Zn₂GeS₄ in I4̄2m
functional: r²SCAN
unit cell volume (14 atoms): 297.4 Å³

HfTaNb in P3m1
functional: GGA-PBEsol
unit cell volume (3 atoms): 56.26 Å³

Fr₂Cd₂Te₃ in C2/m
functional: r2SCAN+rVV10
unit cell volume: 586.9 Å³
number of atoms in the cell: 14
volume per atom: 41.92 Å³

hexagonal Al₄SiC₄
functional: HSE
unit cell volume (Z = 2): 200.6 Å³